First-principles data

| crystal | symmetry | case | theory | remark | result | experiment |
|---|---|---|---|---|---|---|
| Mg2NiGa2 | C2/m | - | r2SCAN | - | distance to the convex hull 48 meV/atom; cohesive energy E_c 3.00 eV per atom; density of states at the Fermi level 0.34 per eV per atom; Sommerfeld parameter γ from the bare DOS at E_F 4.00 mJ/(mol K²); crystal density 4.81 g/cc | - |
| Ag5SF5 | C2/m | - | r2SCAN | - | distance to the convex hull 57 meV/atom; cohesive energy E_c 3.01 eV per atom; density of states at the Fermi level 0.43 per eV per atom; Sommerfeld parameter γ from the bare DOS at E_F 11.3 mJ/(mol K²); crystal density 6.26 g/cc | - |
| Co2GeO3 | P-1 | - | r2SCAN+U | - | S_vib at 50 K 10.2 J/(mol K); S_vib at 100 K 36.0 J/(mol K); S_vib at 200 K 90.6 J/(mol K); S_vib at 298 K 135.6 J/(mol K); S_vib at 600 K 228.6 J/(mol K); S_vib at 1000 K 302.4 J/(mol K) | - |
| FeIr6Ga | P4/mmm | - | r2SCAN | - | distance to the convex hull 96 meV/atom; cohesive energy E_c 6.36 eV per atom; density of states at the Fermi level 0.90 per eV per atom; Sommerfeld parameter γ from the bare DOS at E_F 16.88 mJ/(mol K²); crystal density 18.95 g/cc; formation energy per atom including spin-orbit coupling -0.083 eV per atom | - |
| MgNiAu2 | P4/mmm | - | r2SCAN | - | distance to the convex hull 52 meV/atom; cohesive energy E_c 3.61 eV per atom; density of states at the Fermi level 0.24 per eV per atom; Sommerfeld parameter γ from the bare DOS at E_F 2.24 mJ/(mol K²); crystal density 12.99 g/cc; formation energy per atom including spin-orbit coupling -0.325 eV per atom | - |
| CoPd | P-3m1 | (10-10) surface, 4.6 Å thick film | PBEsol+DMFT | - | electronic specific-heat coefficient γ 65.02 mJ/(mol K²) | - |
| SrCu6Sb4 | P-6 | - | r2SCAN | - | distance to the convex hull 126 meV/atom; cohesive energy E_c 3.32 eV per atom; density of states at the Fermi level 0.38 per eV per atom; Sommerfeld parameter γ from the bare DOS at E_F 9.9 mJ/(mol K²); crystal density 7.65 g/cc; formation energy per atom including spin-orbit coupling -0.101 eV per atom | - |
| LaScB12 | P4/mmm | - | r2SCAN | - | distance to the convex hull 79 meV/atom; cohesive energy E_c 6.31 eV per atom; density of states at the Fermi level 0.14 per eV per atom; Sommerfeld parameter γ from the bare DOS at E_F 4.8 mJ/(mol K²); crystal density 3.76 g/cc | - |
| Ni2ZrSn | Fm-3m | - | r2SCAN | - | distance to the convex hull 76 meV/atom; cohesive energy E_c 5.06 eV per atom; density of states at the Fermi level 0.51 per eV per atom; Sommerfeld parameter γ from the bare DOS at E_F 4.76 mJ/(mol K²); crystal density 8.85 g/cc; formation energy per atom including spin-orbit coupling -0.494 eV per atom | Sommerfeld coefficient 8.36 mJ/(mol K²) (Heusler), density 8.82 g/cm³ (MnCu2Al type (Heusler), X-ray density, X-ray powder diffraction) |
| NbFeIrNi | Pmmm | (001)-plane biaxial strain: -4.5%, cell clamped out of plane | PBEsol+DMFT | - | electronic specific-heat coefficient γ 13.476 mJ/(mol K²) | - |
| Ni2Pt6Al | C2/m | - | r2SCAN | - | distance to the convex hull 30 meV/atom; cohesive energy E_c 5.59 eV per atom; density of states at the Fermi level 0.61 per eV per atom; Sommerfeld parameter γ from the bare DOS at E_F 12.96 mJ/(mol K²); crystal density 17.12 g/cc; formation energy per atom including spin-orbit coupling -0.354 eV per atom | - |
| TbB4 | P4/mbm | - | r2SCAN | - | distance to the convex hull 0.0 meV/atom; density of states at the Fermi level 0.09 per eV per atom; Sommerfeld parameter γ from the bare DOS at E_F 1.10 mJ/(mol K²); crystal density 6.60 g/cc | density 6.55 g/cm³ (ThB4 type, single crystal, calculated from unit cell, neutron diffraction) |
| La5Ga4SnSb10 | P1 | - | r2SCAN+rVV10 | - | distance to the convex hull 17 meV/atom; cohesive energy E_c 4.06 eV per atom; density of states at the Fermi level 0.14 per eV per atom; Sommerfeld parameter γ from the bare DOS at E_F 6.6 mJ/(mol K²); crystal density 6.85 g/cc; formation energy per atom including spin-orbit coupling -0.832 eV per atom | LaGa0.80Sn0.20Sb2 (alloy, SmGaSb2 type, C2221): density 6.942 g/cm³ (X-ray density) |
| CdGe2Te2I2 | P-3m1 | - | a learned potential, harmonic, at constant volume, without any electrons' part, on a structure that the potential relaxed and DFT didn't | - | harmonic phonon heat capacity at 298 K calculated with a machine-learned potential 170.8 J/(mol K) | - |
| Dy2IrRu3Si4 | C222 | - | PBEsol+DMFT | - | electronic specific-heat coefficient γ 9.59 mJ/(mol K²) | - |
| amorphous Hf52Si32La16 oxide | - | - | r2SCAN+rVV10 | a learned potential made the glass | phonon entropy at 300 K 2.30 k_B per atom; vibrational zero-point energy 77.0 meV/atom | - |
| VNi6In | P4/mmm | - | PBEsol+DMFT | - | electronic specific-heat coefficient γ 3.632 mJ/(mol K²) | - |
| Al2B4N5As | R3 | - | PET-OMAD-S (machine-learned potential) | - | softest optical mode frequency at q = 0 (negative if unstable) 217.5 cm-1; coefficient of linear expansion at 300 K averaged over the three principal axes 3.344 ppm/°C; macroscopic Grüneisen parameter at 300 K 0.797; constant-pressure heat capacity at 300 K 164.0 J/(mol K); entropy at 298.15 K 106.79 J/(mol K) | - |
| amorphous Si89Ca11 oxynitride with 52% N | - | - | r2SCAN+rVV10 | a learned potential made the glass | phonon entropy at 300 K 1.47 k_B per atom; vibrational zero-point energy 105 meV/atom | - |
| Hf3Rh4Al | P4/mmm | - | r2SCAN | - | distance to the convex hull 72 meV/atom; cohesive energy E_c 6.50 eV per atom; density of states at the Fermi level 0.59 per eV per atom; Sommerfeld parameter γ from the bare DOS at E_F 11.12 mJ/(mol K²); crystal density 12.36 g/cc; formation energy per atom including spin-orbit coupling -0.954 eV per atom | - |
| CuCd2GaTe4 | I-42m | - | r2SCAN+rVV10 | - | equilibrium volume at 300 K 30.81 Å^3/atom; mass density at 300 K 5.85 g/cc; static bulk modulus 49 GPa; volumetric elastic modulus at 0 K 48 GPa; volumetric elastic modulus at 300 K 47 GPa; constant-pressure heat capacity at 300 K 194.4 J/(mol K) | - |
| VFe2Al5 | I4/mmm | - | r2SCAN | - | distance to the convex hull 48 meV/atom; cohesive energy E_c 4.24 eV per atom; density of states at the Fermi level 0.37 per eV per atom; Sommerfeld parameter γ from the bare DOS at E_F 7.04 mJ/(mol K²); crystal density 4.54 g/cc | - |
| La4Sb2AsN2 | C2/m | - | r2SCAN+rVV10 | - | distance to the convex hull 60 meV/atom; cohesive energy E_c 5.33 eV per atom; density of states at the Fermi level 0.34 per eV per atom; Sommerfeld parameter γ from the bare DOS at E_F 7.20 mJ/(mol K²); crystal density 5.53 g/cc; formation energy per atom including spin-orbit coupling -1.430 eV per atom | - |
| TmH2 | Fm-3m | - | r2SCAN | - | S_vib at 50 K 5.7 J/(mol K); S_vib at 100 K 17.1 J/(mol K); S_vib at 200 K 32.7 J/(mol K); S_vib at 298 K 44.1 J/(mol K); S_vib at 600 K 73.8 J/(mol K); S_vib at 1000 K 105.0 J/(mol K) | - |